DFT results

DFT (PBEsol) gives rhombohedral Rh3Co2 [R-3m] a volume of 12.5 Å³ per atom. r2SCAN meta-GGA gives tetragonal MgTi2Co3 [P4/mmm] a unscreened plasma energy of free electrons of 4.24 eV, a lowest plasmon of 15.56 eV, a sunlight absorbed by an opaque piece of 47 %, a daylight through a 10 nm film of 18 %, a width of hyperbolic range of 0.00 eV and a mean interband ε2 from 800 to 2500 nm of 17. r2SCAN meta-GGA gives Ca2Au2Sn3 [C2/m] a plasma frequency of 5.23 eV, a rms Fermi velocity of 7.43 ×10⁵ m/s, a resistivity times mean free path of 14.3 ×10⁻¹⁶ Ω m², a lowest plasma frequency of 4.26 eV, a highest plasma frequency of 6.06 eV and a resistivity times mean free path along best axis of 11.1 ×10⁻¹⁶ Ω m². r2SCAN+rVV10 gives rhombohedral Sb2TeSe2 [R3m] a highest mode slope of 2.4 cm-1/GPa, a highest mode Gruneisen parameter of 0.39, a least Gruneisen parameter of modes from 50 cm-1 of 0.17 and a bulk modulus of 31 GPa. r2SCAN+rVV10 predicts that trigonal LaPtAlO6 [P312] (remark: doubtful: it includes the strain energy of another functional's geometry) has a formation energy of -2.18 eV per atom. r2SCAN meta-GGA predicts that AlAm3O6 [Cmc21] has an energy above hull of 20 meV/atom, a cohesive energy of 5.99 eV/atom, a density of 9.87 g/cm³ and a formation energy with spin-orbit coupling of -3.284 eV/atom. r2SCAN+U gives tetragonal CrAm2O4 [I4/mmm] a sizes of spin moments (with spin-orbit coupling, Cr) of 2.29 μB and a sizes of spin moments (with spin-orbit coupling, Am) of 5.51 μB. r2SCAN meta-GGA gives YScPt2Ga2 [P-3m1] a superconducting gap of 0.19 meV, a gap spread of 43 %, a London penetration depth of 49 nm, a coherence length of 450 nm, a Sommerfeld coefficient with phonon enhancement of 10 mJ/(K² mol of formula units) and a states of both spins at Fermi level of 0.45 per eV per atom. r2SCAN meta-GGA gives neutral La_{Mn} in tetragonal LaMnIn5 [P4/mmm] (28-atom cell) a mean outward shift of the defect site's first shell of neighbours of 0.203 Å and a largest shift of a host atom of 0.203 Å. r2SCAN+rVV10 shifted to the HSE06 gap predicts that trigonal CaMgCdCl6 [P-31c] has a refractive index at 589 nm (across c) of 1.78 and a refractive index at 589 nm (along c) of 1.77. r2SCAN+rVV10 predicts that Cr2AlC(0001) [P6_3/mmc]/AlGaN2(100) [Pmc2_1] [wurtzite (11-20)] (remark: this method failed a lab check: work of separation) has a work of separation of 3.17 J/m². r2SCAN with HSE06 band edges gives Al_{i} in chalcopyrite silver aluminum sulfide a transition level above valence band (+3/+2) of 1.24 eV, a transition level below conduction band (+3/+2) of 1.92 eV, a transition level above valence band (+2/+1) of 1.55 eV, a transition level below conduction band (+2/+1) of 1.60 eV, a transition level above valence band (+1/0) of 2.51 eV and a transition level below conduction band (+1/0) of 0.64 eV.